Calculated properties

Formula & Space group & System & Theory & Remark & Result \\
\hline
triclinic In$_{2}$O$_{5}$P & P-1 & hole carriers & HSE06 + SOC & - & thermoelectric power at 900 K and a carrier density of 1e+18 cm⁻³ 790 μV K⁻¹; thermoelectric power at 900 K and a carrier density of 1e+19 cm⁻³ 591 μV K⁻¹; thermoelectric power at 900 K and a carrier density of 1e+20 cm⁻³ 393 μV K⁻¹; thermoelectric power at 900 K and a carrier density of 1e+21 cm⁻³ 194 μV K⁻¹ \\
rhombohedral NiAu$_{2}$Sn$_{4}$ intermetallic & R-3m & Mössbauer hyperfine parameters of 119Sn & r²SCAN & - & mean IS (vs. CaSnO$_{3}$ or SnO$_{2}$) 2.29 mm/s \\
tetragonal YSc$_{4}$Ni$_{5}$ intermetallic & P4/mmm & - & PBEsol & - & ΔH$_{f}$ -0.46 eV per atom \\
trigonal cobalt copper germanide (Co$_{2}$CuGe$_{2}$) & P3m1 & (01-11)-oriented surface & r²SCAN & - & surface energy γ 1.35 J/m2 \\
orthorhombic AgO$_{13}$Sb$_{5}$ & Cmcm & - & r²SCAN & - & one-dimensional rms displacement of Ag atoms at 0 K 0.055 Å; one-dimensional rms displacement of Sb atoms at 0 K 0.029 Å; one-dimensional rms displacement of O atoms at 0 K 0.056 Å \\
KHfON & Pca21 & - & r2SCAN + SOC & - & spin splitting ΔE$_{VB}$ 0.00 meV; spin splitting Δ$_{CB}$ 0.00 meV \\
rhombohedral Ge$_{8}$S$_{3}$Tl$_{4}$ & R-3m & - & r2SCAN+rVV10 & - & incompressibility 37 GPa \\
non-crystalline Ge–Si–Se (35 at.% Ge, 26 at.% Si and 39 at.% Se) & - & - & r2SCAN+rVV10 & a learned potential made the glass & mass density (ρ) 4.114 g/cm3; Young modulus 42.537 GPa; ⟨CN⟩ 3.187; mean bond distance 2.402 Å; E$_{form}$ -0.090 eV per atom \\
trigonal cesium silver cobalt bromide (Cs$_{3}$AgCo$_{2}$Br$_{8}$) & P-3m1 & - & r2SCAN+U+rVV10 shifted to the HSE06 gap & - & ordinary refractive index at 589 nm 1.83; index of refraction for c-polarized light (589 nm) 1.86 \\
tetragonal GeK$_{2}$MgS$_{4}$ & I-42m & - & HSE06 & - & volume 24.3 Å³ per atom \\
CaAlGe & P-6m2 & - & PET-OMAD-S (machine-learned potential) & - & minimum optical phonon frequency ω$_{min}$ at the Γ point (imaginary modes negative) 53.97 cm^-1 \\
CaLaNiFeO6 & Pc & - & r2SCAN+U & - & theoretical band gap E$_{g}$ of the nonmetallic spin channel 2.25 eV \\
cubic SrSm$_{2}$O$_{4}$ (strontium samarium oxide) & Fd-3m & (311)-oriented surface & r²SCAN & - & surface energy γ 1.15 J/m2 \\
triclinic AsO$_{8}$PZn$_{3}$ & P1 & - & vdW-DF-cx & - & directionally averaged hole effective mass (harmonic mean) 2.224 mₑ \\
pyrochlore La$_{2}$Zr$_{2}$O$_{7}$(110)/cubic BeSe(110) stack & - & - & r2SCAN+rVV10 with HSE06 band edges & - & valence band offset (La$_{2}$Zr$_{2}$O$_{7}$ relative to BeSe) -1.89 eV; conduction band offset (La$_{2}$Zr$_{2}$O$_{7}$ relative to BeSe) 0.32 eV \\
monoclinic CeGeKS$_{4}$ & P2$_{1}$ & - & r2SCAN+rVV10 & - & effective electron mass in the b direction 14 mₑ \\